Compound; Space group; Functional; Largest local spin moment inside an integration sphere [μB]
Fe₂La₂B₂C; C2/m; DFT-r2SCAN; 1.06